Computed values

SrSnO$_{3}$–Ba$_{0.5}$Pb$_{0.5}$Hf$_{0.75}$Sn$_{0.25}$O$_{3}$ heterointerface, (001) orientation, at the in-plane lattice constant of Ba$_{0.5}$Pb$_{0.5}$Hf$_{0.75}$Sn$_{0.25}$O$_{3}$; a dielectric-dependent hybrid + SOC; VBO (first layer − the second layer): -0.788 eV; calculated band gap E$_{g}$ of the first layer: 3.918 eV; calculated band gap E$_{g}$ of the second layer: 4.521 eV
KNpSnCl6 [P-31c]; r2SCAN+U; V$_{zz}$ at the K nucleus: 0.24 ×10²¹ V/m²; electric field gradient asymmetry η at the potassium nucleus: 0.00; size of the K NMR quadrupolar coupling C$_{Q}$: 0.346 MHz; maximum potassium nuclear quadrupole resonance (NQR) frequency: 0.173 MHz; V$_{zz}$ at the Sn nucleus: 2.22 ×10²¹ V/m²; electric field gradient asymmetry η at the tin nucleus: 0.00
Ga$_{3}$Ag$_{2}$Ba [P6/mmm]; DFT (PBEsol); wavenumber of the lowest-lying optical phonon at the Brillouin zone centre (negative if imaginary): 59.16 cm^-1; e-ph resistivity at 300 K (I ∥ ab): 24.75 uOhm cm; phonon contribution to the c-axis resistivity at 300 K: 17.98 uOhm cm; λ$_{e}$-ph: 0.655; electronic mean free path ℓ at 300 K: 6.340 nm
Rh$_{5}$ScY$_{2}$Si$_{2}$ [P4/mbm]; r2SCAN meta-GGA; first-neighbor distance r(Rh–Si): 2.39 Å; first-neighbor distance r(Y–Si): 2.82 Å; first-neighbor distance r(Sc–Rh): 2.84 Å
orthorhombic calcium dibromide, at 300 K; r2SCAN+rVV10; median phonon MFP for thermal transport: 6.8 nm; κ-weighted median phonon speed: 1.6 km/s; median heat-carrier lifetime: 4.4 ps
ordered AgAlTe$_{1.5}$Se$_{0.5}$ [C2], point defect Te$_{\mathrm{Se}}$, in the growth that favours it most; r2SCAN+rVV10 with HSE06 band edges; E$_{f}$(q = 0, E$_{F}$ = E$_{VBM}$): -0.05 eV
Mn$_{6}$O$_{7}$F$_{5}$ [P1]; r2SCAN+U; VB effective density of states at 300 K: 3.3e+20 cm⁻³; separation of the two highest valence bands in the VBM spin channel: 0.14 eV; E$_{VBM}$ − E$_{VBM}$(opposite spin): 0.41 eV
BeBaSiO$_{4}$ [Cm], n-type carriers; r2SCAN + SOC; (S²σ/τ)_max at T = 300 K: 3.0 ×10¹⁰ W/(m K² s); (S²σ/τ)_max at T = 600 K: 8.0 ×10¹⁰ W/(m K² s); (S²σ/τ)_max at T = 900 K: 14 ×10¹⁰ W/(m K² s)
Sn$_{2}$ZnCa$_{3}$ [Pnma]; r2SCAN meta-GGA; mean Bader charge on calcium atoms: 1.36 e; mean Bader charge on zinc atoms: -0.55 e; mean Bader charge on tin atoms: -1.77 e
AlMnVB$_{2}$ [Amm2]; r2SCAN meta-GGA; largest on-site spin moment (sphere-integrated): 2.57 μB
rutile hafnium dioxide [P4$_{2}$/mnm], +1% biaxial strain in the (001) plane; HSEsol; calculated band-gap energy: 5.40 eV [observed: unstrained HfO2 (monoclinic, P21/c): band gap = 5.8 eV]
Au2Cu2SnSb [I4mm], -2% biaxial strain in the (001) plane; MACE-MPA-0 (machine-learned potential); wavenumber of the lowest-lying optical phonon at the Brillouin zone centre (negative if imaginary): 41.63 cm^-1
a-La$_{0.4}$Ti$_{0.32}$Ta$_{0.28}$O$_{1.94}$; r2SCAN+rVV10 (remark: a learned potential made the glass); density d: 6.16 g/cm^3
IrLaBa [R$\bar{3}$m]; r2SCAN+rVV10; DOS at E$_{F}$: 0.52 per eV per atom
YSc6InN8 [C2/m], neutral N vacancy (next to 5 Sc and 1 Y), 32-atom cell; HSE06 hybrid DFT; calculated largest E$_{g}$ near the Fermi energy: 0.797 eV; calculated E$_{LUMO}$ − E$_{HOMO}$: 0.000 eV
beta-berlinite (aluminum orthophosphate); HSE06@PBE; calculated band-gap energy: 7.47 eV [observed: AlPO4 (phase not stated): optical gap = 8.1 eV]
LTT NiLa$_{2}$O$_{4}$; r2SCAN+U; total magnetic moment per atom: 0.00 Bohr magnetons per atom
Ni$_{2}$PdMoGe$_{2}$ [P4mm]; AM05 (remark: doubtful: it includes the strain energy of another functional's geometry); formation enthalpy: -0.25 eV atom⁻¹
interface between ScSi and InP(110); r2SCAN meta-GGA; interfacial energy: -0.08 J/m^2
Ti$_{3}$Hf$_{2}$Sc [P$\bar{6}$2m]; r2SCAN meta-GGA; mean Bader charge on scandium atoms: 1.18 e; mean Bader charge on hafnium atoms: -0.80 e
ordered Hf$_{0.5}$Ti$_{0.5}$S$_{3}$ [Pm], at 600 K; r2SCAN+rVV10; median group velocity of heat-carrying phonons along the direction of highest thermal conductivity: 2.6 km/s; median relaxation time of heat-carrying phonons along the highest-κ direction: 7.1 ps
Zn$_{8}$Ni$_{4}$Mg [I4/mmm]; r2SCAN meta-GGA; absorptive part of the interband relative permittivity at 3 eV: 19; absorptive part of the interband relative permittivity at 5 eV: 5.3
Bi$_{2}$PtTi$_{6}$ [P$\bar{6}$2m]; r2SCAN meta-GGA; formation enthalpy: -0.38 eV atom⁻¹
ZrSrTeO$_{6}$ [P312]; DFT (PBEsol); wavenumber of the lowest-lying optical phonon at the Brillouin zone centre (negative if imaginary): 84.76 cm^-1; average ε$_{∞}$: 3.725; zero-frequency electronic refractive index (directional average): 1.930; birefringence (n$_{e}$ − n$_{o}$): -0.270